Q: What does r2SCAN+rVV10 give for pentahydrite (MgSO4·5H2O)?
A: The highest lattice vibrational frequency is 3672 cm^-1, the highest longitudinal-optic mode frequency at the Brillouin zone centre is 3672 cm^-1, the phonon band centre is 1044 cm^-1, the Debye temperature from the mean lattice vibrational frequency is 2002 K, the maximum phonon gap is 1597 cm^-1 and the ZPE is 194.1 meV per atom.

Q: What does r²SCAN give for BiCu2F8 [I422, No. 97] (remark: has imaginary modes; may be too low, without LO-TO splitting)?
A: The highest lattice vibrational frequency is 583 cm^-1.

Q: What does r²SCAN give for Zn2ZrF8 [C2/m, No. 12]?
A: The highest lattice vibrational frequency is 635 cm^-1, the highest longitudinal-optic mode frequency at the Brillouin zone centre is 635 cm^-1, the phonon band centre is 263 cm^-1, the Debye temperature from the mean lattice vibrational frequency is 504 K, the maximum phonon gap is 52 cm^-1 and the ZPE is 48.9 meV per atom.

Task: estimate the r²SCAN result for HfTi2N4 [Cmcm, No. 63] (remark: has imaginary modes; may be too low, without LO-TO splitting).
Answer: highest lattice vibrational frequency 754 cm^-1

Q: What does r²SCAN give for beta-VO(PO4)?
A: The highest lattice vibrational frequency is 1199 cm^-1, the highest longitudinal-optic mode frequency at the Brillouin zone centre is 1199 cm^-1, the phonon band centre is 505 cm^-1, the Debye temperature from the mean lattice vibrational frequency is 969 K, the maximum phonon gap is 242 cm^-1 and the ZPE is 93.9 meV per atom.

Task: estimate the r2SCAN+U result for Sr6YCr(BO3)6 [R-3, No. 148].
Answer: highest lattice vibrational frequency 1357 cm^-1, highest longitudinal-optic mode frequency at the Brillouin zone centre 1344 cm^-1, phonon band centre 476 cm^-1, Debye temperature from the mean lattice vibrational frequency 914 K, maximum phonon gap 251 cm^-1 and ZPE 88.6 meV per atom

Q: What does r2SCAN+rVV10 give for YIn2AlS6 [C2/c, No. 15]?
A: The highest lattice vibrational frequency is 504 cm^-1, the highest longitudinal-optic mode frequency at the Brillouin zone centre is 504 cm^-1, the phonon band centre is 214 cm^-1, the Debye temperature from the mean lattice vibrational frequency is 410 K, the maximum phonon gap is 45 cm^-1 and the ZPE is 39.8 meV per atom.

Q: What does r2SCAN+rVV10 give for Sr2CaBiN [P4/mmm]?
A: The highest lattice vibrational frequency is 434 cm^-1, the highest longitudinal-optic mode frequency at the Brillouin zone centre is 371 cm^-1, the phonon band centre is 160 cm^-1, the Debye temperature from the mean lattice vibrational frequency is 307 K, the maximum phonon gap is 0 cm^-1 and the ZPE is 29.8 meV per atom.